Simulation summary

We ran r²SCAN+rVV10 on the rock salt-type MgO (001)/Rh (111) interface (remark: this method failed a lab check: a work of adhesion's change between two substrates) and found that its work of separation is 1.00 J/m², its work of adhesion (at most twice the metal's surface energy) is 1.00 J/m² and its contact angle is 129 degrees.

We ran r²SCAN+rVV10 on C30H26F8S2 (P-1, No. 2) and found that its calculated band gap is 2.2 eV.

We ran r2SCAN meta-GGA on crystalline AlCr on amorphous Al2O3 with 7 O/nm² between them (remark: a learned potential made the glass) and found that its work function of the parted electrode is 4.338 eV and its unrelaxed work of separation is 2.631 J/m².

We ran r2SCAN meta-GGA on the (100) surface of In2AlP3 (I-4m2) (ending in In2AlP3 over In2AlP3) and found that its surface energy is 0.8 J/m².

When Zr6CO2 (P-31m, No. 162) is calculated with SevenNet-0 (machine-learned potential), the elastic constant C44 is 5.81 GPa, the Poisson's ratio (Hill average) is 0.441, the longitudinal speed of sound in a polycrystal is 5.053 km/s, the transverse speed of sound in a polycrystal is 1.638 km/s and the elastic Debye temperature is 217.7 K.

When K6H2I3Cl (C2/m, No. 12) is calculated with r²SCAN+rVV10, the calculated least direct gap with spin-orbit coupling is 4.35 eV.

When Nb3V(PO4)6 (P1, No. 1) is calculated with r²SCAN+U shifted to the HSE06 gap, the refractive index at long wavelengths is 1.80, the electronic permittivity is 3.24, the refractive index at 589 nm is 1.86, the birefringence at long wavelengths is 0.017, the birefringence at 589 nm is 0.024 and the onset of direct absorption at 1 per μm is 2.73 eV.

When Y2NiSnSe6 (P21/m, No. 11) is calculated with r²SCAN+rVV10, the volume is 23 Å³ per atom.

We ran r2SCAN meta-GGA on Ag3Pd3GaO8 (C2/m, No. 12) and found that its electrons per atom (filled shells, Ag 4d) is 9.7, its band centre from the Fermi level (filled shells, Ag 4d) is -3.83 eV, its electrons per atom (filled shells, Pd 4d) is 8.1, its band centre from the Fermi level (filled shells, Pd 4d) is -4.04 eV, its electrons per atom (filled shells, Ga 4s) is 0.5 and its band centre from the Fermi level (filled shells, Ga 4s) is -6.60 eV.

When Ca3CoGa3 (C2/m, No. 12) is calculated with r2SCAN meta-GGA, the field gradient Vzz (Co) is -3.14 ×10²¹ V/m², the field gradient's asymmetry (Co) is 0.79, the quadrupole coupling size (Co) is 31.9 MHz and the highest NQR line (Co) is 6.39 MHz.

We ran r2SCAN meta-GGA on MgZn2BeO4 (I-42m) and found that its refractive indices for light polarised (across c) is 1.870 and its refractive indices for light polarised (along c) is 1.874.

When Pnnm NiSb2(101) on Fd-3m Ge(100) is calculated with r²SCAN+rVV10 (remark: this method failed a lab check: work of separation), the work of separation is 1.34 J/m².